formula	space group	method	result
IF3 (iodine trifluoride)	Cmc21	SevenNet-l3i5+D3(BJ) (machine-learned potential)	cell volume V (Z = 4) 261.1 Å³; volume per atom 16.32 Å³
Sc2VO5	Pna21	r2SCAN+U	unit cell volume 352.3 Å³; number of formula units Z 4
InGaN2	P-4m2	SevenNet-l3i5 (machine-learned potential)	cell volume V 55.29 Å³; number of formula units Z 1
Ga2O3	R3m	GGA-PBE	cell volume V (hexagonal axes) 159.9 Å³; number of atoms in the cell 15
NbRh3	P63/mmc	r²SCAN	volume of the unit cell 346.8 Å³; number of atoms in the cell 24; volume per atom 14.45 Å³
SrRu2O6	P-31m	GGA-PBEsol	volume of the conventional unit cell 121.2 Å³; number of atoms in the cell 9
Ge6SnSSe6	R3m	GGA-PBEsol	unit cell volume (hexagonal axes) 927.6 Å³; number of atoms in the cell 42; volume per atom 22.09 Å³
SiGe5O12	Cm	rigid-ion Morse (force field)	unit cell volume (Z = 2) 516.6 Å³
CsTlF3	Fm-3m	r2SCAN+rVV10	unit-cell volume (40 atoms) 855.6 Å³; volume per atom 21.39 Å³
Sc3GaO6	R3	GGA-PBEsol	conventional cell volume (hexagonal axes) 333.2 Å³; number of formula units Z 3
Cu3TiTe4	P-43m	GGA-PBEsol	volume of the unit cell (Z = 1) 195.4 Å³
CsBaSb4	Pm	PET-OMat-S (machine-learned potential)	volume of the unit cell (6 atoms) 248.6 Å³